Computed values

[r2SCAN+rVV10] sodium strontium arsenide (NaSrAs) in Pnma: E_hull = 8 meV per atom, energy of cohesion = 3.11 eV per atom, ρ = 3.83 g/cm3
[r2SCAN+U and HSE06] cobalt manganese scandium oxide (CoMnSc₂O₆) in P2₁/c: highest LO frequency of the IR-active modes = 757 cm-1
[DFT (r2SCAN)] Ti3Pt in Pm-3n: density of states within about 0.4 eV of the Fermi energy = 1.162 states/eV per atom, arithmetic mean of the Voigt and Reuss shear moduli = 57.86 GPa, isotropic Young's modulus in the Voigt–Reuss–Hill (VRH) scheme = 155.8 GPa, elastic constant C11 = 261.6 GPa, elastic constant C12 = 122.9 GPa, elastic constant C44 = 51.26 GPa
[r2SCAN+rVV10 with HSE06 band edges] Sr₄Se₃S in R3̄m, bromine replacing selenium, site 6c at 0 0 0.25: (+/0) level relative to the valence band maximum = 3.04 eV, (+/0) level's depth below the conduction band minimum = 0.05 eV
[DFT (r2SCAN)] intermetallic ZrAuAl₂ in Cmcm: N(EF) with SOC = 0.57 per eV per atom
[DFT (r2SCAN)] Mn2Al3 in P4132, at 300 K: cubic anharmonic force as a percentage of the harmonic force at classical thermal displacements = 15, percent of heat-carrying phonon scattering due to four-phonon processes = 3, wave-like tunneling share of κL in percent = 8
[r2SCAN+rVV10] C₁₄H₈Cl₂O₂ in P2/c: stiffness coefficient c44 = 3.5 GPa, stiffness coefficient c55 = 7.7 GPa, stiffness coefficient c66 = 6.1 GPa, stiffness coefficient c15 = -1.8 GPa, stiffness coefficient c25 = -1.0 GPa, stiffness coefficient c35 = -3.4 GPa
[DFT (r2SCAN)] intermetallic LaPd₇Bi₂ in I4/mmm: shear modulus = 28.1 GPa, Young's modulus E = 77.6 GPa, Poisson ratio = 0.38, ρ = 10.8 g/cm3, bulk modulus = 110 GPa, universal anisotropy = 1.6
[r2SCAN+rVV10] magnesium cadmium selenide (MgCdSe₂) in Pmc2₁: E_hull = 12 meV per atom, energy of cohesion = 3.23 eV per atom, ρ = 4.50 g/cm3
[r2SCAN+rVV10] (1 1 0) Zn₉In₁₄Te₆Se₂₄ surface in C2 (remark: perhaps lowered by a distortion): surface energy σ = 0.56 J/m^2
[DFT (r2SCAN)] Mg2Sc3CrS8 in R-3m: u_rms of Mg along c at 298 K = 0.095 Å, square root of the mean-square displacement (MSD) of Mg along an axis normal to c at 298 K = 0.101 Å, u_rms of Sc along c at 298 K = 0.098 Å, square root of the mean-square displacement (MSD) of Sc along an axis normal to c at 298 K = 0.094 Å, u_rms of Cr along c at 298 K = 0.081 Å, square root of the mean-square displacement (MSD) of Cr along an axis normal to c at 298 K = 0.086 Å
[r2SCAN+rVV10] silver magnesium indium selenide (AgMgInSe₃) in Cm, (5 1 2̄) face: surface energy σ = 0.52 J/m^2
[DFT (r2SCAN)] intermetallic LaCu₂Al in R3̄m (remark: metallic, and in good metals electrons carry most of the heat): bulk modulus divided by modulus of rigidity = 2.77, longitudinal speed of sound = 4.31 km/s, transverse acoustic velocity = 2.13 km/s, Debye sound velocity vD = 2.39 km/s, Debye temperature θD = 263 K, theoretical minimum κL = 0.65 W/m-K
[DFT (r2SCAN)] La8PdZn2 in C2/m: EFG Vzz (Pd) = -2.57 ×10²¹ V/m², Pd quadrupolar asymmetry parameter ηQ = 0.06, size of the Pd NMR quadrupolar coupling CQ = 41.0 MHz, highest pure quadrupole resonance frequency of palladium = 12.3 MHz, EFG Vzz (Zn) = -2.72 ×10²¹ V/m², Zn quadrupolar asymmetry parameter ηQ = 0.33
[MACE-MPA-0 (machine-learned potential)] indium gallium telluride (InGaTe₂) in I4/mcm, -1% uniaxial strain along [100]: V/N = 31.3 A^3/atom
[hybrid DFT (HSE06)] BaMg3TiN4 in Cm, C on N's site, site 2a at 0.62 0 0.37: (+/0) level relative to the valence band maximum = 0.50 eV, (+/0) level's depth below the conduction band minimum = 2.82 eV, (0/−) level relative to the valence band maximum = 1.21 eV, (0/−) level's depth below the conduction band minimum = 2.11 eV
[DFT (r2SCAN)] intermetallic SrRuIn₄ in Pmma: number of electrons in occupied 4d states per Ru atom = 7.6, occupied Ru 4d band center relative to the Fermi level = -1.67 eV, number of electrons in occupied 5s states per In atom = 1.2, occupied In 5s band center relative to the Fermi level = -5.38 eV, number of electrons in occupied 5p states per In atom = 2.1, occupied In 5p band center relative to the Fermi level = -2.73 eV
[N12] SrNiAu2 in R3m: heat of formation = -0.23 eV per atom
[PET-MAD-S 1.6 (machine-learned potential)] intermetallic Sr₂Zn₃Ga₄Pb in P4̄m2: heat of formation = -0.37 eV per atom
[the study of adsorption in HSE06+D4 (starting from r2SCAN's structures)] silver copper aluminum sulfide (AgCuAl₂S₄) in I4̄, (1 0 0) face, slab: large: energy of adsorption of CO from the D4-corrected HSE06 hybrid functional = -0.73 eV
[r2SCAN+rVV10] C₆H₁₁O₅N in P1: bulk modulus divided by modulus of rigidity = 2.20, longitudinal speed of sound = 4.85 km/s, transverse acoustic velocity = 2.58 km/s, Debye sound velocity vD = 2.88 km/s, Debye temperature θD = 432 K, theoretical minimum κL = 1.4 W/m-K
[diffusion Monte Carlo on cohesion (with LDA's fixed nodes, against r2SCAN+rVV10)] SiTeS in C2/m: DMC correction to the cohesive energy = -0.09 eV per atom
[r2SCAN+rVV10 with HSE06 band edges] TiAl(101) (P4/mmm)/La₂Si₂O₇(100) (P2₁/c) (remark: this method failed a lab check: a barrier's change between two metals on one substrate): Schottky barrier to the conduction band = 2.84 eV, Schottky barrier to the valence band = 4.10 eV
[r2SCAN+U] BaMn(CO₃)₂ (barium manganese carbonate) in R3̄: number of electrons in occupied 2p states per O atom = 4.9, occupied O 2p band center relative to the valence band maximum = -4.08 eV